monoclinic ZrPdSi₃ (P2/m)
functional: DFT-r2SCAN
ΔE_hull: 98 meV atom⁻¹
cohesion energy: 5.29 eV atom⁻¹
DOS(EF): 0.22 per eV per atom
bare Sommerfeld coefficient: 2.65 mJ/(mol K²)
mass density: 5.67 g cm⁻³

tetragonal RaMnAm₂S₅ (I4/mcm)
functional: DFT-r2SCAN
ΔE_hull: 24 meV atom⁻¹
cohesion energy: 4.55 eV atom⁻¹
DOS(EF): 0.81 per eV per atom
bare Sommerfeld coefficient: 17.10 mJ/(mol K²)
mass density: 7.17 g cm⁻³
heat of formation with spin-orbit effects included: -1.904 eV atom⁻¹

RuCo2Al3 (P4/mmm)
functional: DFT-PBEsol
softest optical mode frequency at q = 0 (negative if unstable): 146.4 cm⁻¹
directionally averaged linear coefficient of thermal expansion (CTE) at room temperature: 8.686 ×10⁻⁶ K⁻¹
mode-averaged Grüneisen parameter at room temperature: 1.702
constant-pressure heat capacity (Cp) at room temperature: 133.92 J/(mol K)
S_298.15: 135.72 J/(mol K)

spinel ZnCr₂S₄ (Fd-3m)
functional: DFT-r2SCAN
vibrational entropy at 50 K: 8.4 J/(mol K)
vibrational entropy at 100 K: 39.2 J/(mol K)
vibrational entropy at 200 K: 110.6 J/(mol K)
vibrational entropy at 298 K: 168.0 J/(mol K)
vibrational entropy at 600 K: 282.1 J/(mol K)
vibrational entropy at 1000 K: 368.9 J/(mol K)